Computed values

Compound, Symmetry, Theory, Calculated bandgap [eV]
NiGeAs₄, "P2₁/c, monoclinic", HSE06, 0.00